Simulation summary

compound	space group	system	functional	remark	result
AsHSr2	P21/c	-	HSE06	-	computed band-gap energy 2.15 eV
C6H12N2O7Te	P-1	-	HSE06	-	computed band-gap energy 4.24 eV
As2AuGe	C2/m	+0.75% (010) biaxial strain	PET-OMat-S (machine-learned potential)	-	frequency of the lowest Γ-point optical mode (negative values denote imaginary frequencies) -30.39 cm^-1
Ag5CuPd2	Pbam	-	r2SCAN	-	plasma frequency ω_p 6.82 eV; Fermi-surface rms average of v_F 9.66 ×10⁵ m/s; ρλ 10.9 ×10⁻¹⁶ Ω m²; minimum unscreened plasma frequency 6.76 eV; plasma frequency along the direction where it is highest 6.91 eV; ρλ along the most favorable axis 10.7 ×10⁻¹⁶ Ω m²
AgBr6K2Mo	R-3m	-	r2SCAN+U+rVV10	-	3p-projected electron count per K site in the occupied bands 6.0; VBM-referenced center of mass of the occupied K 3p partial DOS -13.09 eV; 4d-projected electron count per Ag site in the occupied bands 9.9; VBM-referenced center of mass of the occupied Ag 4d partial DOS -2.27 eV; 4d-projected electron count per Mo site in the occupied bands 4.7; VBM-referenced center of mass of the occupied Mo 4d partial DOS -2.72 eV
Al5CoCu2Ru2	P4mm	neutral antisite Al on the Ru sublattice (Al(Ru)) (next to 8 Al, 1 Co and 5 Ru), supercell of 40 atoms	PBEsol+DMFT	-	maximum PM-phase persistent d-shell moment 0.297 Bohr magnetons; largest instantaneous d-shell magnetic moment 1.368 Bohr magnetons
Ba3In2Rh3	Pnma	-	r2SCAN	-	average QTAIM charge of Ba 1.14 e; average QTAIM charge of Rh -1.17 e; average QTAIM charge of In 0.05 e
Ti3CoIr2Si3	P3m1	on the lattice of Ti3CoNi2Si3	r2SCAN	-	electronic DOS in a window of about ±0.2 eV centered on the Fermi energy 0.709 states/eV per atom
Co6MoTi	P4/mmm	-	PET-OMat-S (machine-learned potential)	without LO-TO splitting	top zone-centre optical mode 263 cm^-1
AgCuGa2Se2Te2	C2	-	r2SCAN+rVV10 with HSE06 band edges	only lower bounds	Fermi-level limit for hole doping measured upward from the top of the valence band -0.12 eV; n-type doping limit below the CBM 0.59 eV
ClNiO	Pmmn	-	r2SCAN+U+rVV10	-	average volume per atom 14.7 Å³ per atom
non-crystalline TaO (atomic ratio Ta:O = 28.6:71.4)	-	C interstitial defect (C(i)), arithmetic mean over sites	r2SCAN	the same calculation in HSE06 failed its lab check; a learned potential made the glass	ε(+2/-4) − E_v 3.03 eV
BaPtSr	P3m1	-	r2SCAN+rVV10	-	worst-axis ρ_0λ 44.4 ×10⁻¹⁶ Ω m²
durangite (AlAsFNaO4)	-	-	HSE06	-	computed band-gap energy 6.01 eV
Mo2Ni6P3(001)	Pmmn	ISPIN = 1	r2SCAN	-	workfunction 4.65 eV
AcAlO3	Pm-3m	-	DD-RSH-CAM with spin-orbit coupling	-	computed bandgap difference (lowest direct − fundamental, DD-RSH-CAM) 0.00 eV
SrCaCuGeSi2	Fmmm	-	r2SCAN	-	stiffness coefficient c44 34.6 GPa; stiffness coefficient c55 66.8 GPa; stiffness coefficient c66 40.4 GPa
AgHf4N2	Cmcm	-	r2SCAN	-	5d-projected electron count per Hf site in the occupied bands 2.8; normalized first moment of the occupied Hf 5d projected density of states about E_F -2.67 eV; 4d-projected electron count per Ag site in the occupied bands 9.6; normalized first moment of the occupied Ag 4d projected density of states about E_F -5.91 eV; 2p-projected electron count per N site in the occupied bands 4.1; normalized first moment of the occupied N 2p projected density of states about E_F -5.21 eV
InGa2P3	Cmc21	-1.2% biaxial strain in the (100) plane	r2SCAN	without LO-TO splitting	top zone-centre optical mode 395 cm^-1
C3OSc8	R-3m	-	r2SCAN	-	DOS(E_F) 0.49 per eV per atom
Ag2Al2SSe3	C2	H interstitial defect (H(i))	r2SCAN with HSE06 band edges	-	ε(+1/-1) − E_v 1.52 eV; E_c − ε(+1/-1) 0.98 eV
INa3Ni3O8	R-3m	-	r2SCAN+U	-	volume magnetization μ_0M 0.40 T
B3NbZr	Cmcm	-	r2SCAN	-	4d-projected electron count per Zr site in the occupied bands 3.0; normalized first moment of the occupied Zr 4d projected density of states about E_F -3.75 eV; 4d-projected electron count per Nb site in the occupied bands 4.1; normalized first moment of the occupied Nb 4d projected density of states about E_F -2.97 eV; 2p-projected electron count per B site in the occupied bands 2.5; normalized first moment of the occupied B 2p projected density of states about E_F -4.55 eV
Mn6Ni16P7	Fm-3m	-	r2SCAN	-	average QTAIM charge of Mn 0.81 e; average QTAIM charge of Ni -0.08 e; average QTAIM charge of P -0.52 e
BCaPdRh2	P4/mmm	-	r2SCAN	-	mean imaginary dielectric constant ε₂ due to interband transitions at wavelengths of 800 to 2500 nm 20
BiCa2O6Pd	P21/c	-	r2SCAN	-	modulus of rigidity (G) 60.4 GPa; Young's modulus 159 GPa; Poisson's ratio σ 0.32; ρ 6.39 g/cm3; bulk modulus B 145 GPa; universal anisotropy index A^U 0.28
Cu4(SO4)Se	P-1	-	r2SCAN+rVV10	-	net spin moment 0.01 μB/atom
Au6Zn8In	R-3	-	r2SCAN	-	5d-projected electron count per Au site in the occupied bands 9.8; normalized first moment of the occupied Au 5d projected density of states about E_F -5.11 eV; 3d-projected electron count per Zn site in the occupied bands 10; normalized first moment of the occupied Zn 3d projected density of states about E_F -7.46 eV; 5s-projected electron count per In site in the occupied bands 1.5; normalized first moment of the occupied In 5s projected density of states about E_F -6.01 eV
AlInO8W2	P-3m1	-	r2SCAN	-	computed band-gap energy 4.00 eV
AlInO3	Pnma	n-type carriers	HSE06 with spin–orbit coupling	-	maximum S²σ/τ at 300 K 2.3 ×10¹⁰ W/(m K² s); maximum S²σ/τ at 600 K 6.3 ×10¹⁰ W/(m K² s); maximum S²σ/τ at 900 K 11 ×10¹⁰ W/(m K² s)
MoN2Y	Pnma	-	r2SCAN	-	free-carrier plasma energy without interband screening 1.91 eV; lowest unscreened intraband plasma energy over electric-field directions 1.63 eV; lowest bulk plasmon energy 14.41 eV; solar energy absorption of an opaque layer 60 %; light transmittance τ_v of a 10 nm layer 37 %; width of the energy range where the principal components of Re ε differ in sign 0.00 eV
WO2F2	-	sheet	r2SCAN	doubtful	electron affinity χ 9.36 eV